{"compound": "cubic carbon diselenide", "space_group": "Pa-3", "method": "rev-vdW-DF2", "bulk modulus K [GPa]": 54}
{"compound": "triclinic Co₂KRbBr₈", "space_group": "P1", "method": "r2SCAN+U+rVV10 shifted to the HSE06 gap", "long-wavelength index of refraction": 1.96, "ε∞": 3.84, "real part of the complex refractive index at 589 nm": 2.38, "Δn (long-wavelength limit)": 0.027, "birefringence (λ = 589 nm)": 0.125, "direct optical absorption onset E_onset at 1 μm⁻¹ [eV]": 2.16}
{"compound": "orthorhombic Hg₃Cd₂S₄Se", "space_group": "Imm2", "method": "r2SCAN meta-GGA", "E_f [eV per atom]": -0.4}
{"compound": "trigonal CoBaO₂", "space_group": "P3₁21", "method": "r2SCAN meta-GGA", "average spin moment ms per Co site including the moments it induces [μB]": 2.81}
{"compound": "monoclinic Zn₄Cu", "space_group": "Cm", "method": "r2SCAN meta-GGA", "Vzz at the Cu nucleus [×10²¹ V/m²]": -1.83, "η of the EFG at Cu": 0.94, "magnitude of the Cu quadrupole coupling constant [MHz]": 9.75, "highest nuclear quadrupole resonance frequency of copper [MHz]": 5.55}
{"compound": "monoclinic Ni₆Pt₂PdMn₃", "space_group": "C2/m", "method": "HSE03", "computed band-gap energy [eV]": 0.0}
{"compound": "hexagonal CrLu₃Pr₃SbTe", "space_group": "P-62m", "method": "r2SCAN+DMFT at 600 K with a fixed double counting", "remark": "4f levels left out", "smaller of the magnetic-ion shares of the valence and conduction band edge states in DMFT, taken as 0 when no gap exists or a wide band sets it [%]": 0.00}
{"compound": "Ba4RhAuZn2", "space_group": "P-6m2", "method": "r2SCAN meta-GGA", "plasma frequency along the a axis [eV]": 2.1, "Drude plasma energy ħω_p in the c direction [eV]": 2.1}